Simulation summary

When interstitial H in Hg2Cd2ZnSe5 (I-4m2) is calculated with r²SCAN+rVV10, against HSE06's band edges, the defect formation energy of interstitial hydrogen in the +1 charge state for E_F at the top of the valence band is 0.59 eV.